Calculated properties

Pbam PbZrO3(001) on Fd-3m ZnGa2O4(100) by r²SCAN+rVV10 -> separation work 1.87 J/m^2, minimum interfacial distance 1.88 Å, potential step due to the interface dipole -1.57 eV
C1 N2 O3 Ti6 [C2/m, no. 12] by DFT-r2SCAN -> imaginary dielectric function ε2 (interband only) at 0.5 eV 13, imaginary dielectric function ε2 (interband only) at 0.75 eV 5.7, imaginary dielectric function ε2 (interband only) at 1 eV 7.3, imaginary dielectric function ε2 (interband only) at 1.25 eV 15, imaginary dielectric function ε2 (interband only) at 1.5 eV 16, imaginary dielectric function ε2 (interband only) at 2 eV 16